{"compound": "monoclinic CdAlSiAs3", "space_group": "P21, No. 4", "method": "HSEsol", "unit-cell volume (24 atoms) [Å³]": 553.0, "volume per atom [Å³]": 23.04}